Task: estimate the r2SCAN+rVV10, with faces that a learned potential relaxed and DFT didn't result for rhombohedral Ir2Ba3O9 (space group R-3c, No. 167).
Answer: formation energy of a 5 nm particle, from slabs that a learned potential relaxed and DFT didn't -1.894 eV per atom

Task: estimate the r2SCAN, with faces that a learned potential relaxed and DFT didn't result for tetragonal HfMgSc2 (space group P4/mmm, No. 123).
Answer: formation energy of a 5 nm particle, from slabs that a learned potential relaxed and DFT didn't 0.238 eV per atom

Q: What does r2SCAN, with faces that a learned potential relaxed and DFT didn't give for rhombohedral TaZrC2 (space group R-3m, No. 166)?
A: The formation energy of a 5 nm particle, from slabs that a learned potential relaxed and DFT didn't is -0.668 eV per atom.